Simulation summary

r2SCAN gives Zr2Nb2CN (P3m1) a cell volume V (6 atoms) of 91.22 Å³.

r2SCAN predicts that Mn2Fe4Ge2C (Fmmm) has a unit cell volume of 435.2 Å³, a number of formula units Z of 4 and a volume per atom of 12.09 Å³.

r2SCAN gives Tl2Mg11Cd4Te16 (Cm) a unit cell volume of 2273 Å³ and a number of atoms in the cell of 66.

r2SCAN+U gives FrMnF3 (R-3m) a unit cell volume (hexagonal axes) of 836.5 Å³ and a number of atoms in the cell of 45.

MACE-MPA-0 (machine-learned potential) gives double perovskite Ba2NiWO6 a volume of the conventional unit cell (40 atoms) of 552.2 Å³.

r2SCAN+U gives CaMn(SeO4)2 (I-4m2) a conventional cell volume of 312.2 Å³ and a number of formula units Z of 2.

PBEsol gives CdZnSnO4 (Pmma) a cell volume (Z = 2) of 180.4 Å³ and a volume per atom of 12.89 Å³.

PBE predicts that Ge2Sb2Te5 (P1) has a unit cell volume (Z = 1) of 298.0 Å³.

TM predicts that FeRu3 (I4/mmm) (remark: not the ground state) has a cell volume V of 103.9 Å³ and a number of atoms in the cell of 8.

r2SCAN+rVV10 gives Cu2GaS2Br (I-4m2) a volume of the unit cell (Z = 2) of 234.6 Å³ and a volume per atom of 19.55 Å³.

r2SCAN+D3(BJ) gives MgCu2Zn3O6 (P31m) a unit cell volume (12 atoms) of 138.9 Å³.

PET-OMat-S (machine-learned potential) gives CaZrSi2 (Amm2) a conventional cell volume (8 atoms) of 161.5 Å³.

r2SCAN+rVV10 predicts that Sc2Mn3Cd4 (Fmmm) has a cell volume V of 688.3 Å³ and a number of formula units Z of 4.

PBEsol predicts that HfMoN2 (P-6m2) has a conventional cell volume of 42.85 Å³ and a number of atoms in the cell of 4.

r2SCAN predicts that Ge5S2Se2Te (R3m) has a unit cell volume (hexagonal axes) of 705.7 Å³ and a number of atoms in the cell of 30.

SevenNet-l3i5 (machine-learned potential) gives Zr4CuHg (P4/mmm) a unit cell volume of 127.5 Å³ and a number of atoms in the cell of 6.